First-principles data

Ag$_3$TlTe$_2$ in Ama2
functional: PBE
formation energy: -0.1 eV per atom